r2SCAN run on orthorhombic LaEuGa3O7 in Cmm2 finished: O 2p PDOS at E_F (states/eV/O atom) = 0.004
DD-RSH-CAM run on monoclinic Cd3SSeTe in Pm, neutral Se on the S site (Se_S) (site 1 of 2), 24-atom cell finished: calculated max. energy gap near E_F = 1.551 eV, calculated HOMO-LUMO gap = 1.551 eV
r2SCAN run on monoclinic ordered ZnTe0.5S0.5 in Cm (remark: signs depend on the cell's orientation) finished: electro-optic coefficient r33 = -1.14 pm/V, electro-optic coefficient r13 = -0.99 pm/V, electro-optic coefficient r62 = 0.98 pm/V, electro-optic coefficient r21 = 0.97 pm/V
r2SCAN run on orthorhombic FeGaGe in Fddd finished: Ge-site V_zz = -14.7 ×10²¹ V/m², EFG asymmetry (Ge) = 0.40, Ge quadrupolar coupling constant C_Q (absolute value) = 69.4 MHz, highest ν_NQR(Ge) = 11.4 MHz
HSE06 run on Sr4CaO5 in I4/m, interstitial H finished: E(+/-) - E_VBM = 3.45 eV, E_CBM - E(+/-) = 1.44 eV
r2SCAN+rVV10 run on tetragonal BaAl2Te4 in P4/nbm finished: effective mass of electrons = 0.33 m_e
r2SCAN run on BaPtAuBi2, (100)-oriented slab, about 10 Å thick (on the ordered crystal's own axes), with Sb for the outermost Bi finished: WF = 3.72 eV
r2SCAN run on orthorhombic ScGaAl in Pnma finished: elastic modulus c11 = 161 GPa, elastic modulus c12 = 68.0 GPa, elastic modulus c13 = 38.9 GPa, elastic modulus c22 = 147 GPa, elastic modulus c23 = 70.1 GPa, elastic modulus c33 = 164 GPa
r2SCAN + spin-orbit coupling run on chalcopyrite ZnGeAs2 in I-42d (remark: The undoped crystal's own electrons and holes change the coefficient by 10 μV/K or more up to 10¹⁹ per cm³ at 900 K, and the second set's often at heavier doping and lower temperature too. Those values hang on the gap, and on giving electrons and holes the same relaxation time. r2SCAN usually makes a gap too narrow. HSE06 gives these bands a gap of 0.96 eV) finished: intrinsic Seebeck coefficient at room temperature = -671 uV/K, intrinsic Seebeck coefficient at 600 K = -337 uV/K, intrinsic Seebeck coefficient at 900 K = -232 uV/K
r2SCAN run on tetragonal Na2SrPuF8 in I-4m2 finished: Pu spin moment magnitude (with SOC) = 3.44 μB, total spin magnetic moment with spin-orbit coupling = 3.85 μB per formula unit
r2SCAN run on Ba2Ga3Al4Sn in P-4m2 finished: density of states at the Fermi level with spin-orbit coupling = 0.23 per eV per atom
r2SCAN + spin-orbit coupling run on tetragonal Pd3PtS4 in P42/m, electron transport (remark: The undoped crystal's own electrons and holes change the coefficient by 10 μV/K or more up to 10¹⁹ per cm³ at 300 K, up to 10²⁰ at 600 K and up to 10²⁰ at 900 K, and the second set's often at heavier doping and lower temperature too. Those values hang on the gap, and on giving electrons and holes the same relaxation time. r2SCAN usually makes a gap too narrow. HSE06 gives these bands a gap of 0.76 eV) finished: S (600 K, doping 1e+18 cm⁻³) = -16 uV/K, S (600 K, doping 1e+19 cm⁻³) = -38 uV/K, S (600 K, doping 1e+20 cm⁻³) = -128 uV/K, S (600 K, doping 1e+21 cm⁻³) = -78 uV/K
r2SCAN run on orthorhombic PuO2Cl2 in Pnma finished: valence band effective density of states N_v at room temperature = 2.3e+20 cm⁻³, VB1–VB2 splitting in the spin channel of the VBM = 0.00 eV, energy distance to the opposite-spin VBM = 0.15 eV
PBEsol run on tetragonal Ta2MoSi2 in P4/mbm finished: E_form = -0.54 eV per atom
r2SCAN run on orthorhombic Rh2TaSi in Cmcm finished: Si-site V_zz = -0.65 ×10²¹ V/m², EFG asymmetry (Si) = 0.60
HSE06 run on CuAu-I ordered InGaAs2 in P-4m2, In vacancy, an ordered alloy (remark: v_In can rearrange into a lower defect; at or just beyond a band edge in HSE06) finished: E(2-/3-) - E_VBM = 0.65 eV, E_CBM - E(2-/3-) = -0.02 eV
r2SCAN0 run on cubic CsAlO2 in Fd-3m finished: calculated energy gap = 7.57 eV
r2SCAN run on triclinic Ba6Mg11F34 in P-1 finished: modulus of rigidity = 37.8 GPa, Young modulus = 95.5 GPa, Poisson's ratio = 0.26, D_calc = 4.30 g/cc, bulk modulus (K) = 66.6 GPa, elastic anisotropy (universal index) = 0.24
r2SCAN run on Sc2O2Se in P63/mmc finished: Sc-site V_zz = -0.096 ×10²¹ V/m², EFG asymmetry (Sc) = 0.00, Sc quadrupolar coupling constant C_Q (absolute value) = 0.510 MHz, highest ν_NQR(Sc) = 0.109 MHz, O-site V_zz = -2.05 ×10²¹ V/m², EFG asymmetry (O) = 0.00
r2SCAN run on orthorhombic SrCo2GeN in Cmcm finished: Sr-site V_zz = -4.42 ×10²¹ V/m², EFG asymmetry (Sr) = 0.06, Sr quadrupolar coupling constant C_Q (absolute value) = 32.6 MHz, highest ν_NQR(Sr) = 5.43 MHz, Co-site V_zz = 6.26 ×10²¹ V/m², EFG asymmetry (Co) = 0.33
r2SCAN+rVV10 run on triclinic C13H19ClGeN2 in P-1 finished: average volume per atom = 9.1 Å³/atom
vdW-DF3-opt1 run on rhombohedral NaClF6 in R-3 finished: softest optical mode frequency at q = 0 (negative if unstable) = -34.35 1/cm
LDA run on PdAuAgIn in I-4m2 finished: near-Fermi-level density of states (DOS, window half-width ≈ 0.2 eV) = 0.385 states/eV per atom, average electron speed at the Fermi level = 9.428 10⁵ m/s
r2SCAN+U run on rhombohedral CoGeF6 in R-3 finished: K/μ = 1.04, longitudinal sound velocity = 4.35 km s⁻¹, transverse wave speed c_T = 2.82 km s⁻¹, mean sound speed = 3.10 km s⁻¹, T_Debye = 404 K, minimum lattice thermal conductivity = 1.1 W/m·K